Computed values

## wurtzite InSb [P63mc]
PET-OMAD-S (machine-learned potential) results
unit cell volume: 138.4 Å³
number of formula units Z: 2
volume per atom: 34.60 Å³

## SnAu2Sr2 [#12]
SevenNet-l3i5 (machine-learned potential) results
volume of the conventional unit cell: 284.6 Å³
number of atoms in the cell: 10

## MnCsBr3 [#194]
rVV10 results
unit cell volume (Z = 2): 318.9 Å³

## ordered In0.2Al0.8Sb [#82]
r²SCAN results
cell volume V: 609.4 Å³
number of atoms in the cell: 20
volume per atom: 30.47 Å³

## InS [#166]
PET-MAD-S 1.6+D3(BJ) (machine-learned potential) results
cell volume (hexagonal axes): 316.1 Å³
number of atoms in the cell: 12

## AlZnGeN3 [#21]
r²SCAN results
cell volume (Z = 4): 263.5 Å³

## InPr2Ge2 [#127]
r²SCAN results
volume of the conventional unit cell: 254.1 Å³
number of formula units Z: 2

## HgCaCl4 [#125]
r2SCAN+rVV10 results
unit cell volume: 298.4 Å³
number of atoms in the cell: 12

## V3Zn4 [P6/mmm]
r²SCAN results
cell volume (7 atoms): 99.10 Å³

## ScGaO3 [Pnma]
GGA-PBE results
volume of the conventional unit cell (20 atoms): 208.4 Å³

## Na3FeO4 [P2/c]
r²SCAN results
unit cell volume (Z = 2): 174.1 Å³

## Mg2Cu3Ni [#164]
GGA-PBEsol results
unit cell volume (6 atoms): 81.11 Å³

## Nb2YC3 [#164]
r²SCAN results
unit cell volume: 150.5 Å³
number of formula units Z: 2

## Ti2SiS5 [P-1]
r2SCAN+rVV10 results
cell volume V: 299.7 Å³
number of formula units Z: 2
volume per atom: 18.73 Å³

## ordered Cd0.25Zn0.75O [#25]
r²SCAN results
volume of the unit cell: 102.1 Å³
number of atoms in the cell: 8

## Hf2PbCaO6 [#44]
PET-OMAD-S (machine-learned potential) results
cell volume (20 atoms): 263.4 Å³